PBEsol predicts that CsNaSeF₆ in P312 has a volume of 20.2 Å³ per atom.

r2SCAN predicts that Ba2NpO3N in Immm has a net magnetic moment of 0.00 μB per atom.

r2SCAN gives intermetallic VMnNiPt in Pmmm a magnetisation of 0.40 T and a spin polarisation at Fermi level of -85 %.

r²SCAN+rVV10 with HSE06 band edges gives a chalcopyrite AgInTe₂(001)/trigonal HfSe₂(0001) junction a valence offset (film less substrate) of 0.06 eV and a conduction offset (film less substrate) of -0.14 eV.

r²SCAN+rVV10 gives Ga₂AtBr in C2/m an energy above hull of 18 meV/atom, a density of 5.10 g/cm³ and a formation energy with spin-orbit coupling of -0.380 eV/atom.

r²SCAN+U predicts that the nickel tantalum oxide NiTaO₄ in I4₁md has a net magnetic moment of 0.17 μB per atom.

r²SCAN+rVV10 shifted to the HSE06 gap gives tetragonal CsAuCl3 perovskite in I4/mmm an onset of direct absorption at 10 per μm of 1.08 eV.

r2SCAN predicts that Ce₂AgO₂S₂ in P-3m1 has a plasma frequency of 0.34 eV, a rms Fermi velocity of 0.38 ×10⁵ m/s, a resistivity times mean free path of 174 ×10⁻¹⁶ Ω m², a lowest plasma frequency of 0.06 eV, a highest plasma frequency of 0.41 eV and a resistivity times mean free path along best axis of 118 ×10⁻¹⁶ Ω m².

r2SCAN predicts that neutral silicon on the tin site (SiSn) (site 5 of 6) in Sn₆GeSi₅ in Pm (24-atom cell, μ_i = μ_i(pure element)) has a formation energy of 0.04 eV.

PBEsol predicts that aluminum-site mercury (HgAl) in intermetallic Ti₃Al in Pm-3n (on 1 of 8 sublattice sites) has a density of states within about 0.4 eV of the Fermi level of 1.353 states/eV per atom.

r2SCAN gives LaPdSbO₆ in P312 (at a temperature of 600 K) a cubic forces at classical thermal displacements percent of harmonic of 20, a four phonon percent of heat carrying phonons scattering of 8 and a tunnelling percent of conductivity of 7.

r2SCAN gives the rubidium scandium chromium oxide RbScCr₂O₈ in P-3m1 an electron density of states mass of 3.1 m_e, an effective density of conduction states at 300 K of 1.3e+20 per cm³, a distance to the next conduction band of 0.00 eV, a hole mass of 2.9 m_e, a hole density of states mass of 4.7 m_e and an effective density of valence states at 300 K of 2.6e+20 per cm³.

r2SCAN predicts that the (011) surface plane of potassium sodium gold oxide KNa₂AuO₂ in Pnnm has a surface energy of 0.55 J/m².

HSEsol predicts that the calcium platinum germanide CaPtGe in Imm2 (external pressure of 4.5 GPa) has a calculated band gap of 0.00 eV.

r²SCAN+SOC predicts that the sodium vanadium bromide Na₃VBr₆ in C2 has a spin magnetisation of 0.08 T.

r²SCAN+SOC predicts that PaOBr₃ in C2/m has a undoped carriers of each sign (900 K) of 1.7e+16 per cm³.